| crystal | space group | method | result |
|---|---|---|---|
| Mg3CdSe4 | P-4m2 | PBEsol | volume of the conventional unit cell 212.8 Å³; number of formula units Z 1 |
| K2LiNi3O8 | R-3m | r²SCAN | volume of the conventional unit cell (hexagonal axes) 509.0 Å³; number of atoms in the cell 42 |
| KBa2Y(CN2)4 | P422 | r²SCAN | volume of the conventional unit cell (Z = 1) 233.3 Å³ |
| Cr12CoRu3 | Fm-3 | PBEsol | volume of the conventional unit cell (64 atoms) 749.8 Å³; volume per atom 11.72 Å³ |